formula & space group & functional & remark & lattice thermal conductivity anisotropy ratio κ$_{max}$/κ$_{min}$ at 300 K (BTE, r2SCAN) & lattice contribution to the thermal conductivity along the least conducting axis at 300 K, calculated by solving the BTE with the r²SCAN functional [W/(m·K)] & lattice thermal conductivity (κ$_{xx}$ + κ$_{yy}$ + κ$_{zz}$)/3 at 300 K in r2SCAN [W/(m·K)] \\
\hline
RuSb4 & C2/m & Boltzmann equation in r²SCAN & without scattering by electrons; metallic, and in good metals electrons carry most of the heat; the lattice part leaves out scattering by electrons, so may be too high & 1.45 & 10.70 & 13.7 \\
monoclinic LuMoO$_4$ & C2/c & Boltzmann equation in r²SCAN & without scattering by spins & 1.27 & 4.50 & 5.17 \\